Computed values

r2SCAN meta-GGA gives SrZnF4 (I41/a) a highest polar longitudinal frequency of 505 cm-1. r²SCAN and r²SCAN+rVV10 gives C₄H₆O₆Zn (P2₁/c) a highest polar longitudinal frequency of 3219 cm-1. r2SCAN meta-GGA gives Sr₃Ga₂S₆ (C2/c) a highest polar longitudinal frequency of 419 cm-1. r²SCAN+U and HSE06 gives V₂F₇ (C2/c) a highest polar longitudinal frequency of 834 cm-1. r²SCAN+U and HSE06 predicts that MnCr₂GeSe₆ (R3) has a highest polar longitudinal frequency of 272 cm-1. r²SCAN and HSE06 predicts that Na4IrO4 (I4/m) has a highest polar longitudinal frequency of 697 cm-1. r²SCAN+U and HSE06 gives MnHfSb₂O₈ (Cmmm) a highest polar longitudinal frequency of 826 cm-1. r2SCAN meta-GGA predicts that Sr₂Bi₂O₂S₃ (C2/m) has a highest polar longitudinal frequency of 599 cm-1. r2SCAN meta-GGA gives Sr2InAlS5 (Cmc21) a highest polar longitudinal frequency of 512 cm-1. r2SCAN meta-GGA gives Ag₂BeGeSe₄ (I-4) a highest polar longitudinal frequency of 480 cm-1. r²SCAN+U and HSE06 predicts that BaCoO₂ (P3₁21) has a highest polar longitudinal frequency of 630 cm-1. r²SCAN+U+rVV10 and HSE06 predicts that CoSb2S2O4F12 (P-1) has a highest polar longitudinal frequency of 1334 cm-1. PBEsol+U predicts that Cu5Sc5O13 (P1) has a highest polar longitudinal frequency of 667 cm-1. r2SCAN meta-GGA gives Na3RhH6 (Pnma) a highest polar longitudinal frequency of 2006 cm-1. r2SCAN meta-GGA gives SmBi₂O₄I (P4/mmm) a highest polar longitudinal frequency of 513 cm-1. r²SCAN+U and HSE06 predicts that calcite-type iron borate has a highest polar longitudinal frequency of 1377 cm-1.